Computed values

- CaC₂O₄(1 0 0) (No. 53), terminated by 2 O, with C beneath: DFT-r2SCAN ESS − EV (filled surface states) 0.20 eV, mean in-plane tensile surface stress 0.7 N/m
- C₈H₆Br₂CdN₄(0 0 1) (No. 63), Br-terminated, with CdC₈N₄H₆ beneath: r2SCAN+rVV10 ESS − EV (filled surface states) 0.35 eV, mean in-plane tensile surface stress 0.1 N/m
- Ba₂CaTe₃(101̄1) (No. 164), terminated by half a plane of Te, with Ba, Te and Ca beneath: r2SCAN+rVV10 ESS − EV (filled surface states) 0.18 eV, mean in-plane tensile surface stress 0.2 N/m
- Mg(NO₃)₂(1 0 0) (No. 205), O-terminated, with NO beneath: DFT-r2SCAN ESS − EV (filled surface states) 1.13 eV, mean in-plane tensile surface stress 0.5 N/m
- K₂PdS₈O₂₆(1̄ 1 1) (No. 2), terminated by half a plane of O, with O beneath: DFT-r2SCAN ESS − EV (filled surface states) 0.13 eV, mean in-plane tensile surface stress 0.2 N/m
- Rb₂LiGaF₆(011̄2) (No. 166), Rb-terminated, with F beneath: DFT-r2SCAN ESS − EV (filled surface states) 0.20 eV, mean in-plane tensile surface stress 0.3 N/m
- Ho₂O₂S(101̄0) (No. 164), terminated by half a plane of S, with HoO beneath: DFT-r2SCAN (remark: 4f levels left out) ESS − EV (filled surface states) 0.28 eV, mean in-plane tensile surface stress 0.0 N/m
- LaAg₂InF₈(1 0 1̄) (No. 10), terminated by 2 F, with 2 F and LaAg₂In beneath: DFT-r2SCAN ESS − EV (filled surface states) 0.57 eV, mean in-plane tensile surface stress 1.0 N/m
- RbNaTiO3 (C2/c), (101) surface, ending in O over RbNaTiO: DFT-r2SCAN ESS − EV (filled surface states) 0.43 eV, mean in-plane tensile surface stress 0.9 N/m
- Ba₂UO₂(PO₄)₂(0 1 1̄) (No. 2), O-terminated, with 2 O beneath: DFT-r2SCAN ESS − EV (filled surface states) 0.14 eV, mean in-plane tensile surface stress 0.6 N/m
- La₃MnGa₅O₁₄(101̄1) (No. 150), terminated by half a plane of Ga, with 2 O beneath: r2SCAN+U ESS − EV (filled surface states) 1.07 eV, energy separation of unfilled surface states below the conduction-band bottom 0.62 eV, mean in-plane tensile surface stress 0.9 N/m
- Ba(SCN)2 (C2/c), (100) surface, ending in S over C: DFT-r2SCAN ESS − EV (filled surface states) 0.30 eV, mean in-plane tensile surface stress 0.3 N/m
- delta-GeS₂(1 0 1), S-terminated, with Ge, S, S, GeS and S beneath: r2SCAN+rVV10 ESS − EV (filled surface states) 0.33 eV, energy separation of unfilled surface states below the conduction-band bottom 2.04 eV, mean in-plane tensile surface stress 0.2 N/m
- natalyite (NaVSi₂O₆), (1 1 1̄)-oriented surface, NaO-terminated, with Si beneath: r2SCAN+U ESS − EV (filled surface states) 0.53 eV, mean in-plane tensile surface stress -0.2 N/m
- SrGa2Sb2O7 (R32), (10-14) surface, ending in O over Ga, O and SbO: DFT-r2SCAN ESS − EV (filled surface states) 0.49 eV, energy separation of unfilled surface states below the conduction-band bottom 0.32 eV, mean in-plane tensile surface stress -0.3 N/m
- cubic double perovskite Sr₂GaSbO₆(1 1 1), terminated by half a plane of Ga, with SrO₃ beneath: DFT-r2SCAN ESS − EV (filled surface states) 0.50 eV, mean in-plane tensile surface stress -1.8 N/m
- BaSr₂GaO₄F(1 0 1) (No. 140), terminated by half a plane of O₂F, with Sr beneath: DFT-r2SCAN ESS − EV (filled surface states) 0.42 eV, energy separation of unfilled surface states below the conduction-band bottom 0.97 eV, mean in-plane tensile surface stress 0.5 N/m
- KClO₃(0 1 0) (No. 62), O-terminated, with KClO beneath: DFT-r2SCAN ESS − EV (filled surface states) 0.32 eV, mean in-plane tensile surface stress -0.1 N/m
- melilite-type Sr₂ZnGe₂O₇(1 0 1), terminated by O (out of GeO), with Sr, O, O, Ge (out of GeO) and O beneath: DFT-r2SCAN ESS − EV (filled surface states) 0.45 eV, mean in-plane tensile surface stress 0.3 N/m
- AgVOF₄(1 0 0) (No. 14), terminated by F (out of VF), with 2 F, V (out of VF) and AgO beneath: DFT-r2SCAN ESS − EV (filled surface states) 0.17 eV, mean in-plane tensile surface stress 0.4 N/m
- Y6MoO12 (R-3), (21-34) surface, ending in Y6MoO12 over Y6MoO12: DFT-r2SCAN ESS − EV (filled surface states) 0.90 eV, mean in-plane tensile surface stress 0.4 N/m
- glaserite-type Cs₃NaMo₂O₈(0001), terminated by half a plane of Na, with Cs beneath: DFT-r2SCAN ESS − EV (filled surface states) 0.14 eV, mean in-plane tensile surface stress -0.6 N/m
- MgVO₂(101̄10) (No. 166), O-terminated, with MgV beneath: r2SCAN+U ESS − EV (filled surface states) 0.17 eV, energy separation of unfilled surface states below the conduction-band bottom 1.62 eV, mean in-plane tensile surface stress 0.8 N/m
- TaVO5 (P21/c), (10-1) surface, ending in O over O, O, V, V, O and TaO3: DFT-r2SCAN ESS − EV (filled surface states) 1.50 eV, mean in-plane tensile surface stress 0.5 N/m
- Ca2Sn2S5 (Cmc21), (100) surface, ending in Ca2Sn2S5 over Ca2Sn2S5: r2SCAN+rVV10 ESS − EV (filled surface states) 0.26 eV, energy separation of unfilled surface states below the conduction-band bottom 0.22 eV, mean in-plane tensile surface stress 0.5 N/m
- K3AuSn4 (Pmmn), (100) surface, ending in Sn over K3AuSn2: DFT-r2SCAN ESS − EV (filled surface states) 0.37 eV, mean in-plane tensile surface stress 0.0 N/m
- Ca₂PO₃N(1 0 0) (No. 62), O-terminated, with Ca beneath: DFT-r2SCAN ESS − EV (filled surface states) 0.18 eV, energy separation of unfilled surface states below the conduction-band bottom 1.77 eV, mean in-plane tensile surface stress 0.1 N/m
- CoNb₂(P₂O₇)₃(0 1 0) (No. 14), O-terminated, with O, half a plane of O and O beneath: r2SCAN+U ESS − EV (filled surface states) 0.17 eV, mean in-plane tensile surface stress 0.8 N/m
- Ca₂NBr(101̄1) (No. 166), terminated by half a plane of Br, with Ca beneath: DFT-r2SCAN ESS − EV (filled surface states) 0.20 eV, energy separation of unfilled surface states below the conduction-band bottom 0.17 eV, mean in-plane tensile surface stress 0.7 N/m
- BaNb₂O₆(1 0 0) (No. 55), O-terminated, with O and O beneath: DFT-r2SCAN ESS − EV (filled surface states) 0.34 eV, mean in-plane tensile surface stress 2.1 N/m
- hexagonal K₂SiF₆(213̄0) (No. 186), F-terminated, with F, half a plane of F, half a plane of K, half a plane of F, F, KSi and F beneath: DFT-r2SCAN ESS − EV (filled surface states) 0.78 eV, energy separation of unfilled surface states below the conduction-band bottom 0.72 eV, mean in-plane tensile surface stress -0.1 N/m
- Ag₂Ti₂P₂S₁₁(1 0 1) (No. 62), terminated by 2 S, with AgS₃ beneath: r2SCAN+rVV10 ESS − EV (filled surface states) 0.24 eV, mean in-plane tensile surface stress 0.3 N/m